First-principles data

Crystal & Symmetry & Method & Result & expt. \\
\hline
hexagonal CaScGeH & P-6m2, no. 187 & DFT-PBEsol & lowest optical phonon at the zone centre (negative if imaginary) 93.20 cm⁻¹; mean linear thermal expansion coefficient at 300 K 11.99 10⁻⁶/K; mean Grüneisen parameter at 300 K 1.124; heat capacity at constant pressure at 300 K 83.24 J/(mol K); entropy at 298.15 K 109.80 J/(mol K) & - \\
WNbSi4 & P4/mmm & DFT-PBEsol & lowest optical phonon at the zone centre (negative if imaginary) 165.4 cm⁻¹; mean linear thermal expansion coefficient at 300 K 6.809 10⁻⁶/K; thermal expansion coefficient across the c axis at 300 K 6.703 10⁻⁶/K; thermal expansion coefficient along the c axis at 300 K 7.021 10⁻⁶/K; mean Grüneisen parameter at 300 K 1.622; heat capacity at constant pressure at 300 K 131.58 J/(mol K) & - \\
trigonal CaCd2P2 & P-3m1, no. 164 & DFT-PBEsol & lowest optical phonon at the zone centre (negative if imaginary) 76.12 cm⁻¹; mean linear thermal expansion coefficient at 300 K 14.19 10⁻⁶/K; thermal expansion coefficient across the c axis at 300 K 11.12 10⁻⁶/K; thermal expansion coefficient along the c axis at 300 K 20.32 10⁻⁶/K; mean Grüneisen parameter at 300 K 1.500; heat capacity at constant pressure at 300 K 119.05 J/(mol K) & - \\
2H-copper(I) aluminate (CuAlO2) & - & DFT-PBEsol & lowest optical phonon at the zone centre (negative if imaginary) 74.10 cm⁻¹; mean linear thermal expansion coefficient at 300 K 6.422 10⁻⁶/K; thermal expansion coefficient across the c axis at 300 K 9.044 10⁻⁶/K; thermal expansion coefficient along the c axis at 300 K 1.176 10⁻⁶/K; mean Grüneisen parameter at 300 K 1.141; heat capacity at constant pressure at 300 K 71.32 J/(mol K) & CuAlO2 (delafossite, R-3m): linear thermal expansion coefficient = 4.1 10⁻⁶/K (along c, 298 to 1273 K), linear thermal expansion coefficient = 4.1 10⁻⁶/K (along c) \\